MACE-MPA-0 (machine-learned potential) run on monoclinic lanthanum nickel platinum silicide (La₄NiPt₃Si₄) [C2] finished: conventional cell volume (Z = 2) = 530.2 Å³
PBEsol run on HfSi4C4Sn [Cm] finished: volume of the unit cell = 272.9 Å³, number of atoms in the cell = 20
LDA run on tetragonal Sc₃Ru₂Pt intermetallic [P4/mmm] finished: unit cell volume (Z = 1) = 95.19 Å³
r2SCAN run on Ba2HgO3 [Immm] finished: unit cell volume = 231.5 Å³, number of atoms in the cell = 12
r2SCAN+rVV10 run on rhombohedral C₁₆H₃₉NaO₆Si₃ [R3] finished: volume of the unit cell (hexagonal axes, 195 atoms) = 1687 Å³, volume per atom = 8.650 Å³
HSE03 run on tetragonal Sr₂PtAuAl₁₂ intermetallic [I4/mmm] finished: conventional cell volume (Z = 2) = 647.6 Å³
r2SCAN run on AuCu3-type YbPd₃ (remark: doubtful) finished: cell volume V (4 atoms) = 67.81 Å³
rigid-ion Morse (force field) run on orthorhombic strontium calcium titanium oxide (SrCaTi₂O₆) [Cmmm] finished: cell volume V = 234.2 Å³, number of atoms in the cell = 20